{"formula": "BaCuSF", "sg": "P4/nmm, #129", "xc": "LDA+U", "unit cell volume (8 atoms) [Å³]": 143.4}
{"formula": "Rb3TaNb2O9", "sg": "Cm, #8", "xc": "DFT-PBEsol", "unit cell volume [Å³]": 398.8, "number of formula units Z": 2, "volume per atom [Å³]": 13.29}
{"formula": "CsRbSr2F6", "sg": "R32, #155", "xc": "DFT (r2SCAN)", "unit cell volume (hexagonal axes) [Å³]": 626.1, "number of formula units Z": 3}
{"formula": "Ni2AgCuPd2", "sg": "Amm2, #38", "xc": "DFT-PBEsol", "unit cell volume [Å³]": 181.3, "number of formula units Z": 2}
{"formula": "Al3PAs2", "sg": "I4/mmm, #139", "xc": "GFN1-xTB (tight binding)", "unit cell volume (Z = 2) [Å³]": 200.1, "volume per atom [Å³]": 16.67}
{"formula": "C11H16O5", "sg": "P-1, #2", "xc": "r2SCAN+rVV10", "unit cell volume (64 atoms) [Å³]": 517.1}
{"formula": "CaTlInPbCl6", "sg": "R3", "xc": "hybrid DFT (HSE06)", "unit cell volume (hexagonal axes) [Å³]": 982.5, "number of formula units Z": 3, "volume per atom [Å³]": 32.75}
{"formula": "CsCl2", "sg": "I4/mmm, #139", "xc": "MACE-MPA-0 (machine-learned potential)", "unit cell volume (12 atoms) [Å³]": 515.3, "volume per atom [Å³]": 42.94}
{"formula": "TaSe", "sg": "R-3m", "xc": "r2SCAN+rVV10", "unit cell volume (hexagonal axes, 12 atoms) [Å³]": 252.1}
{"formula": "Sr6Bi3IBr2", "sg": "C2/m, #12", "xc": "HISS", "unit cell volume (Z = 2) [Å³]": 941.4}
{"formula": "Cd4PS2Cl", "sg": "I-4, #82", "xc": "r2SCAN+rVV10", "unit cell volume (Z = 2) [Å³]": 418.2, "volume per atom [Å³]": 26.14}
{"formula": "Ag2HgGeS2Se2", "sg": "Fmm2, #42", "xc": "DFT (r2SCAN)", "unit cell volume [Å³]": 794.6, "number of atoms in the cell": 32}
{"formula": "bcc Pb", "xc": "PET-OMat-S (machine-learned potential)", "unit cell volume [Å³]": 63.18, "number of atoms in the cell": 2}
{"formula": "RbNbO3", "sg": "R3m", "xc": "DFT (r2SCAN)", "unit cell volume (hexagonal axes) [Å³]": 205.8, "number of atoms in the cell": 15, "volume per atom [Å³]": 13.72}
{"formula": "kappa-phase Hf9W4Fe", "xc": "DFT (r2SCAN)", "unit cell volume [Å³]": 550.8, "number of formula units Z": 2}
{"formula": "Ba2Ag2TeSF2", "sg": "P4mm, #99", "xc": "DFT (r2SCAN)", "unit cell volume (8 atoms) [Å³]": 185.1, "volume per atom [Å³]": 23.14}
{"formula": "NaNpCO5", "sg": "Pmn21, #31", "xc": "MACE-MPA-0 (machine-learned potential)", "unit cell volume [Å³]": 239.1, "number of formula units Z": 2}
{"formula": "Au3Se2", "sg": "P4mm, #99", "xc": "PET-OMat-S (machine-learned potential)", "unit cell volume (5 atoms) [Å³]": 110.7, "volume per atom [Å³]": 22.14}
{"formula": "TiNbB4", "sg": "P6/mmm, #191", "xc": "WC", "unit cell volume [Å³]": 52.89, "number of formula units Z": 1}
{"formula": "cubic perovskite CsCaF3", "sg": "Pm-3m", "xc": "revPBE", "unit cell volume [Å³]": 101.6, "number of atoms in the cell": 5}
{"formula": "Li4Mo5O17", "sg": "P-1, #2", "xc": "DFT (r2SCAN)", "unit cell volume (52 atoms) [Å³]": 621.9, "volume per atom [Å³]": 11.96}
{"formula": "AgIrS2", "sg": "R-3m", "xc": "DFT-PBEsol", "unit cell volume (hexagonal axes, 12 atoms) [Å³]": 229.8}
{"formula": "NiIrTaTe2", "sg": "Pnma", "xc": "r2SCAN+rVV10", "unit cell volume [Å³]": 411.0, "number of formula units Z": 4}
{"formula": "AcCdPO", "sg": "R-3m", "xc": "DFT (r2SCAN)", "unit cell volume (hexagonal axes) [Å³]": 523.4, "number of atoms in the cell": 24, "volume per atom [Å³]": 21.81}
{"formula": "HgLi2AcBi2", "sg": "P-3m1, #164", "xc": "SCAN", "unit cell volume [Å³]": 160.5, "number of formula units Z": 1}
{"formula": "In6Sn", "sg": "R-3", "xc": "DFT (r2SCAN)", "unit cell volume (hexagonal axes, Z = 3) [Å³]": 565.1}
{"formula": "Sc2PtAg", "sg": "P4/mmm, #123", "xc": "SCAN", "unit cell volume [Å³]": 73.52, "number of formula units Z": 1, "volume per atom [Å³]": 18.38}
{"formula": "RuCoNiAl", "sg": "F-43m, #216", "xc": "DFT-PBEsol", "unit cell volume [Å³]": 189.7, "number of atoms in the cell": 16}
{"formula": "ScGaTa2O8", "sg": "Imm2, #44", "xc": "SevenNet-0 (machine-learned potential)", "unit cell volume [Å³]": 281.0, "number of formula units Z": 2, "volume per atom [Å³]": 11.71}
{"formula": "AlB", "sg": "R-3m, #166", "xc": "DFT (LDA)", "unit cell volume (hexagonal axes) [Å³]": 124.7, "number of atoms in the cell": 12}
{"formula": "Pb3MgS4", "sg": "Amm2", "xc": "DFT (LDA)", "unit cell volume [Å³]": 367.0, "number of atoms in the cell": 16}
{"formula": "Li2AuIn", "sg": "F-43m, #216", "xc": "hybrid DFT (HSE06)", "unit cell volume [Å³]": 273.3, "number of atoms in the cell": 16, "volume per atom [Å³]": 17.08}